formula  space group  theory  result
CaCO3  C2/m, #12  hybrid DFT (HSE06)  cell volume V (20 atoms) 240.3 Å³
InGaZnO4  R3m, #160  DFT (PBEsol)  unit cell volume (hexagonal axes, 21 atoms) 244.5 Å³; volume per atom 11.64 Å³
DyY2PdIn5  Amm2  DFT (PBEsol)  unit cell volume 422.1 Å³; number of atoms in the cell 18
RbCN  Pmmn, #59  DFT (PBEsol)  conventional cell volume 153.5 Å³; number of formula units Z 2; volume per atom 25.58 Å³
Tl2PbZrS4  C2/c  r²SCAN+rVV10  unit cell volume 812.8 Å³; number of formula units Z 4; volume per atom 25.40 Å³
La3GdW6O24  P1, #1  DFT (r2SCAN)  unit-cell volume (Z = 1) 501.8 Å³
V2CrFe  Fm-3m, #225  MACE-MPA-0 (machine-learned potential)  unit cell volume 193.6 Å³; number of atoms in the cell 16
Th2Bi  I4/mcm, #140  DFT (r2SCAN)  unit cell volume 389.2 Å³; number of formula units Z 4; volume per atom 32.43 Å³